Simulation summary

| crystal | symmetry | theory | (∂Eg/∂T)_V at 300 K [meV/K] | band gap ZPR at fixed lattice parameters [meV] | phonon-induced band gap shift at 300 K (fixed lattice, including zero-point motion) [meV] |
|---|---|---|---|---|---|
| ordered inverse spinel Zn2SnO4 | P4_122, no. 91 | r²SCAN | -0.56 | -373 | -460 |
| Ca2ZnN2 | I4/mmm | r²SCAN | -0.26 | -209 | -247 |